DFT results

[r2SCAN+SOC] SrAg2GeS4 (I222), hole-type charge carriers (remark: The undoped crystal's own electrons and holes change the coefficient by 10 μV/K or more up to 10¹⁸ per cm³ at 900 K, and the second set's often at heavier doping and lower temperature too. Those values hang on the gap, and on giving electrons and holes the same relaxation time. r2SCAN usually makes a gap too narrow. HSE06 gives these bands a gap of 1.41 eV): highest power factor over relaxation time (300 K) = 3.0 ×10¹⁰ W/(m K² s), highest power factor over relaxation time (600 K) = 8.3 ×10¹⁰ W/(m K² s), highest power factor over relaxation time (900 K) = 15 ×10¹⁰ W/(m K² s)
[PBEsol] InBSb2 (P-4m2): lowest optical phonon at the zone centre (negative if imaginary) = 21.10 cm⁻¹
[HSE06] Sc4Sb3Se (Cmmm): lowest optical phonon at the zone centre (negative if imaginary) = 72.02 cm⁻¹
[r2SCAN+U] Bi2MnSnO6 (R3), at a temperature of 300 K: lattice thermal conductivity within one 100 nm grain (a) = 2.2 W/(m K), lattice thermal conductivity within one 100 nm grain (b) = 2.2 W/(m K), lattice thermal conductivity within one 100 nm grain (c) = 2.0 W/(m K)